DFT results

Ga<sub>2</sub>SbS<sub>4</sub> (P4/nnc) / r²SCAN / elastic shear modulus 21.7 GPa / elastic modulus 50.9 GPa / Poisson's ratio 0.17 / ρ<sub>calc</sub> 3.82 g cm⁻³ / bulk modulus of elasticity 24.4 GPa / universal anisotropy factor A<sub>U</sub> 0.98